- ferric arsenate (FeAsO₄) (Cmmm, orthorhombic), temperature: 300: r²SCAN+U (remark: without scattering by spins) maximum directional κL at 300 K from the r2SCAN+U phonon Boltzmann transport equation 32.64 W/mK, r2SCAN+U BTE mean phonon thermal conductivity at 300 K neglecting phonon-isotope scattering 24.91 W/mK, a-axis lattice thermal conductivity κ_lat at 300 K (r2SCAN+U, phonon BTE) 13.32 W/mK, lattice contribution to the thermal conductivity along b at 300 K (Peierls–Boltzmann equation, r2SCAN with a Hubbard U correction) 28.55 W/mK, phonon thermal conductivity in the c direction at 300 K from the BTE with r2SCAN+U force constants 32.64 W/mK
- lead zinc vanadate hydroxide (PbZnVO₄(OH)) (P2₁2₁2₁, orthorhombic), temperature: 300: r²SCAN+U maximum directional κL at 300 K from the r2SCAN+U phonon Boltzmann transport equation 1.18 W/mK, r2SCAN+U BTE mean phonon thermal conductivity at 300 K neglecting phonon-isotope scattering 1.11 W/mK, four-phonon scattering fraction for heat-carrying modes at 300 K from the Boltzmann transport equation with r2SCAN+U 16.1 %, r2SCAN+U BTE phonon MFP at 50% thermal conductivity accumulation at 300 K 8.7 nm, a-axis lattice thermal conductivity κ_lat at 300 K (r2SCAN+U, phonon BTE) 0.99 W/mK, lattice contribution to the thermal conductivity along b at 300 K (Peierls–Boltzmann equation, r2SCAN with a Hubbard U correction) 1.18 W/mK
- BaCu₂O₄ (Pnma, orthorhombic), temperature: 300: r²SCAN+U maximum directional κL at 300 K from the r2SCAN+U phonon Boltzmann transport equation 21.46 W/mK, r2SCAN+U BTE mean phonon thermal conductivity at 300 K neglecting phonon-isotope scattering 9.07 W/mK, four-phonon scattering fraction for heat-carrying modes at 300 K from the Boltzmann transport equation with r2SCAN+U 10.9 %, r2SCAN+U BTE phonon MFP at 50% thermal conductivity accumulation at 300 K 11.9 nm, a-axis lattice thermal conductivity κ_lat at 300 K (r2SCAN+U, phonon BTE) 1.92 W/mK, lattice contribution to the thermal conductivity along b at 300 K (Peierls–Boltzmann equation, r2SCAN with a Hubbard U correction) 21.46 W/mK